DFT results

According to r²SCAN+rVV10, TiSn2O4 (P4_2/mbc) has an average volume per atom of 15.2 Å^3/atom.
According to r2SCAN, YScTe2Se2 (P-1) (temperature: 300) has a lattice contribution to the thermal conductivity at 300 K, maximized over direction (Boltzmann equation, r2SCAN functional) of 1.56 W/m-K, a κL (avg., isotopically pure, 300 K, r2SCAN-BTE) of 1.31 W/m-K, a four-phonon scattering fraction for heat-carrying modes at 300 K from the Boltzmann transport equation with r2SCAN of 7.1 %, a Λ50 at 300 K (phonon BTE, r2SCAN) of 16.4 nm, a r2SCAN-BTE κl ∥ a at 300 K of 1.52 W/m-K and a b-axis lattice thermal conductivity at 300 K from the Boltzmann transport equation with r2SCAN of 1.34 W/m-K.
According to r2SCAN, Ba2AuSn (P2_1/m) has an average interband ε₂ between 800 and 2500 nm of 16.
At the r2SCAN level, Sr3Al2N4 (Pnna) (300 K) shows a median group velocity of heat-carrying phonons along the direction of highest thermal conductivity of 2.8 km/s and a median τph (heat carriers, highest-κ direction) of 1.3 ps.